Simulation summary

| crystal | symmetry | case | method | remark | result |
|---|---|---|---|---|---|
| MgLa2SiO6 | I4/m | (001)-plane biaxial strain: +2.4% | MACE-MPA-0 (machine-learned potential) | - | energy relative to the unstrained cell 12.34 meV/atom; mean in-plane stress, positive in tension 6.952 GPa |
| HfTaC2 | I41/amd | - | r2SCAN, for the best-conducting or the mean polarisation | above a zero of ε1 at 1.96 eV that is too damped to count | energy of the lowest plasmon for the best-conducting or the mean polarisation 22.49 eV |
| SrAu3Sb2 | P-1 | - | r2SCAN+rVV10 | - | states at the Fermi level per eV per atom of its element (Sr 4d) 0.16; states at the Fermi level per eV per atom of its element (Au 5d) 0.042; states at the Fermi level per eV per atom of its element (Sb 5s) 0.024; states at the Fermi level per eV per atom of its element (Sb 5p) 0.20 |
| LaMnO4 | P21/c | - | r2SCAN+U | - | shear modulus 42.0 GPa; Young's modulus 111 GPa; Poisson ratio 0.32; density 5.21 g/cm³; hydrostatic bulk modulus 103 GPa; universal anisotropy index 0.93 |
| zircon ScVO4 | - | Si at the vanadium position (Si_V) | r2SCAN with HSE06 band edges | further charges may be stable | transition level above valence band (0/-1) 1.06 eV; transition level below conduction band (0/-1) 3.10 eV |
| Ag2TlBiI4Br2 | P1 | keeping the Na2TlBiI4Br2 lattice | r2SCAN | - | lowest optical phonon at the zone centre (negative if imaginary) 22.62 cm⁻¹; mean electronic relative permittivity 5.003; long-wavelength refractive index (mean over directions) 2.237 |
| Nb4SnB3 | P63/mmc | - | r2SCAN | - | wavelength (dip in reflectance) 700 nm; reflectance (dip in reflectance) 46 % |
| Cu2ZrSe3 | C2/m | - | r2SCAN | - | volume 21.2 Å³/atom |
| TlPO3 | Pnma | - | HSE06 | - | computed least direct gap 5.35 eV |
| CsCmS4 | P4/nbm | - | r2SCAN+rVV10 | - | band centre from the valence band top (filled shells, S 3p) -3.28 eV |
| LiIn2NbO6 | R3 | - | SevenNet-0+D3(BJ) (machine-learned potential) | - | bulk modulus 84 GPa |
| KHICl | Pm | - | r2SCAN+rVV10 | - | electrons per atom (filled shells, K 3p) 6.0; band centre from the valence band top (filled shells, K 3p) -12.54 eV; electrons per atom (filled shells, H 1s) 0.5; band centre from the valence band top (filled shells, H 1s) -5.88 eV; electrons per atom (filled shells, I 5p) 5.7; band centre from the valence band top (filled shells, I 5p) -0.57 eV |
| monazite-type SrSeO4 | - | La at the Sr position (La_Sr), at the chemical potentials of the host's decomposition phases | r2SCAN with HSE06 band edges | further charges may be stable | formation energy with Fermi level in mid gap 0.05 eV |
| Ba3RhGa3 | C2/m | - | r2SCAN | - | plasma frequency 2.53 eV; rms Fermi velocity 3.43 ×10⁵ m/s; resistivity times mean free path 28.1 ×10⁻¹⁶ Ω m²; lowest plasma frequency 1.33 eV; highest plasma frequency 3.72 eV; resistivity times mean free path along best axis 13.4 ×10⁻¹⁶ Ω m² |
| SrSnGeO5 | C2/c | holes | r2SCAN + spin-orbit coupling | - | Seebeck coefficient at 600 K (doping 1e+18 per cm³) 771 μV/K; Seebeck coefficient at 600 K (doping 1e+19 per cm³) 573 μV/K; Seebeck coefficient at 600 K (doping 1e+20 per cm³) 374 μV/K; Seebeck coefficient at 600 K (doping 1e+21 per cm³) 172 μV/K |
| ordered SnSe0.25S0.75 | Pm | at 300 kelvin | r2SCAN+rVV10 | - | frequency below which heat is carried in 100 nm grains (50%) 49 cm-1; frequency below which heat is carried in 100 nm grains (90%) 111 cm-1 |
| Y6Cu5Au | Cmmm | - | r2SCAN | - | absorption of a small sphere in water (400 to 700 nm) 31 μm²/μm³; absorption of a small sphere in water (700 to 1350 nm) 6.1 μm²/μm³ |
| BaPdTeO6 | P312 | - | r2SCAN | - | rms displacement along one axis at 298 K (Ba) 0.092 Å; rms displacement along one axis at 298 K (Pd) 0.068 Å; rms displacement along one axis at 298 K (Te) 0.068 Å; rms displacement along one axis at 298 K (O) 0.093 Å |
| Sc3Ni | Immm | - | r2SCAN | - | nearest neighbours (Sc–Ni) 2.59 Å |
| Hg2SnBr8 | C2/m | tin-119 Mössbauer spectra | r2SCAN+rVV10 | - | isomer shift against CaSnO3 or SnO2 (Sn) 1.18 mm/s; quadrupole splitting (Sn) 0.36 mm/s; field gradient Vzz (Sn) -4.34 ×10²¹ V/m²; field gradient's asymmetry (Sn) 0.26 |
| Y2Pt4CuSi3 | P-4m2 | - | r2SCAN | - | width of hyperbolic range 0.00 eV; mean interband ε2 from 800 to 2500 nm 33 |
| Sc6Al2O | Fm-3m | - | MACE-MPA-0 (machine-learned potential) | - | lowest optical phonon at the zone centre (negative if imaginary) 73.58 cm⁻¹ |
| TeOF2 | P21 | - | r2SCAN+rVV10 | - | vibrational free energy (50 K) 55 meV/atom; vibrational free energy (100 K) 52 meV/atom; vibrational free energy (200 K) 38 meV/atom; vibrational free energy (298 K) 15 meV/atom; vibrational free energy (600 K) -92 meV/atom; vibrational free energy (1000 K) -290 meV/atom |
| WRu2Pt | P4/mmm | - | r2SCAN | - | electrons per atom (filled shells, W 5d) 4.7; band centre from the Fermi level (filled shells, W 5d) -3.69 eV; electrons per atom (filled shells, Ru 4d) 7.2; band centre from the Fermi level (filled shells, Ru 4d) -3.09 eV; electrons per atom (filled shells, Pt 5d) 8.7; band centre from the Fermi level (filled shells, Pt 5d) -4.70 eV |